Computed values

r2SCAN, against HSE06's band edges predicts that Ta(i) in AlIn3O6 (#148) has a defect's deepest level, from the nearer band edge of 0.97 eV.